First-principles data

With r2SCAN + SOC, we obtain for electrons in C12H12Br2CdN2O2 [P-1] a maximum power factor divided by relaxation time at room temperature of 5.7 ×10¹⁰ W/(m K² s), a maximum power factor divided by relaxation time at 600 K of 8.5 ×10¹⁰ W/(m K² s) and a maximum power factor divided by relaxation time at 900 K of 9.4 ×10¹⁰ W/(m K² s).
Calculations on S3Y6Zn2 [C2/m] with r2SCAN yield a bulk modulus K of 67 GPa.